DFT results

Formula; Space group; Theory; Result
orthorhombic F6PbSr2; Immm, no. 71; DFT (r2SCAN); "average self-force constant of Sr 127 N/m; average self-force constant of Pb 105 N/m; average self-force constant of F 65 N/m"
hexagonal GeIrSr; P-6m2, no. 187; DFT (r2SCAN); "average Bader volume per Sr atom 19.2 Å³; average Bader volume per Ir atom 30.4 Å³; average Bader volume per Ge atom 21.6 Å³"